DFT results

DFT (r2SCAN) gives NaCuUS3 in Cmcm a nearest-neighbour Cu–S distance of 2.28 Å, a nearest-neighbour U–S distance of 2.72 Å and a nearest-neighbour Na–S distance of 2.97 Å.